Simulation summary

Formula & Symmetry & Functional & Remark & Magnetic moment per formula unit [μB] \\
\hline
Ca2Mn2Ge2C & C2/m & HSE12s & another spin order may be lower & 8.00 \\
MnRhBi & F-43m & mBEEF & other calculations of this phase find no net moment & 3.98 \\
Cu2Br3Cl & Pm & r²SCAN+D3(BJ) & another spin order may be lower & 1.99 \\
γ′-Ni3Al & Pm-3m & DFT-LDA & - & 0.47 \\
Ca2MgWO6 & P21/c & r²SCAN & - & 0.00 \\
Hg11Cd12CoO24 & C2/m & r²SCAN & the magnetic order is undecided & 3.00 \\
orthorhombic Ba2YCu3O7 & - & SCAN & in its own antiferromagnetic order & 0.00 \\
Tl4P2O7 & P-3m1 & r²SCAN & - & 0.00 \\